Calculated properties

DFT (PBE) predicts that TaW in Cmmm has a unit-cell volume (Z = 2) of 68.08 Å³.